{"compound": "Cu2CdGeS2Se2", "space_group": "C2", "method": "r2SCAN+rVV10+SOC", "unit cell volume [Å³]": 337.1, "number of formula units Z": 2}
{"compound": "In2Ga2Te3S3", "space_group": "Cm", "method": "PBEsol+D3", "unit cell volume (20 atoms) [Å³]": 524.6}
{"compound": "ZnAlAsS", "space_group": "R3m", "method": "DFT-r2SCAN", "unit cell volume (hexagonal axes, 12 atoms) [Å³]": 255.0}
{"compound": "SrAu2Ga2", "space_group": "P4/nmm", "method": "DFT-r2SCAN", "unit cell volume (Z = 2) [Å³]": 213.7}
{"compound": "Mg2ZnP2", "space_group": "P3m1", "method": "r2SCAN+rVV10", "unit cell volume (Z = 1) [Å³]": 90.70, "volume per atom [Å³]": 18.14}
{"compound": "Fe3NiP4", "space_group": "Pm", "method": "DFT-PBE", "unit cell volume [Å³]": 92.33, "number of atoms in the cell": 8}
{"compound": "Zn2SSe", "space_group": "P3m1", "method": "Stillinger-Weber (force field)", "unit cell volume [Å³]": 342.0, "number of formula units Z": 4}
{"compound": "TaTi2Ru3", "space_group": "P4/mmm", "method": "DFT-HSE06", "unit cell volume [Å³]": 88.05, "number of atoms in the cell": 6}
{"compound": "BaZn4", "space_group": "I4/mmm", "method": "DFT-r2SCAN", "unit cell volume [Å³]": 218.2, "number of atoms in the cell": 10, "volume per atom [Å³]": 21.82}
{"compound": "Th2PN2H", "space_group": "Cmcm", "method": "r2SCAN+D4", "unit cell volume [Å³]": 407.5, "number of formula units Z": 4}
{"compound": "ScZrW3C5", "space_group": "Pmn21", "method": "DFT-r2SCAN", "unit cell volume (Z = 2) [Å³]": 221.0}
{"compound": "AgIn2PSe2", "space_group": "I-4m2", "method": "r2SCAN+rVV10", "unit cell volume (12 atoms) [Å³]": 322.6}